{"formula": "IrPTe", "sg": "Pca21", "xc": "PBEsol", "formation energy per atom [eV per atom]": -0.55}